Computed values

## Pt-Au-Ag compound PtAuAg₂ (space group R-3m), uniaxial [0001] strain of -2.4%
DFT (r2SCAN) results
mean strain normal to the load axis: 0.794 %

## AlB₄N₅ (space group I-4m2), uniaxial [110] strain of +1%
DFT (r2SCAN) results
mean strain normal to the load axis: -0.219 %

## RbK3Na2As2 (space group P3m1), -3% uniaxial strain along [11-20]
hybrid DFT (HSE06) results
mean strain normal to the load axis: 0.863 %

## Sb₄Se₃ (space group R-3m), uniaxial [1-100] strain of -1%
r²SCAN+D3(BJ) results
mean strain normal to the load axis: 0.407 %

## hafnium tin oxide HfSn₃O₈ (space group P-4m2), uniaxial [001] strain of -1.5%
DFT (r2SCAN) results
mean strain normal to the load axis: 0.466 %

## cobalt nickel chloride CoNiCl₆ (space group P-31m), uniaxial [0001] strain of +1%
rev-vdW-DF2 results
mean strain normal to the load axis: -0.112 %

## B₃N₂As (space group I-4m2), uniaxial [001] strain of -3.6%
DFT (r2SCAN) results
mean strain normal to the load axis: 0.820 %

## scandium indium nitride Sc₃InN₄ (space group P4/mmm), uniaxial [001] strain of +1.5%
DFT (r2SCAN) results
mean strain normal to the load axis: -0.356 %

## magnesium zinc oxide MgZnO₂ (space group P3m1), uniaxial [0001] strain of +4.5%
DFT (r2SCAN) results
mean strain normal to the load axis: -1.306 %

## URhAl (space group P-62m), +2.25% uniaxial strain along [0001]
DFT (PBEsol) results
mean strain normal to the load axis: -0.978 %

## V-Ru compound V₆Ru₇ (space group R-3m), uniaxial [0001] strain of +0.75%
DFT (r2SCAN) results
mean strain normal to the load axis: -0.273 %

## Zr2S (space group P63/mmc), -1.5% uniaxial strain along [0001]
DFT (r2SCAN) results
mean strain normal to the load axis: 0.447 %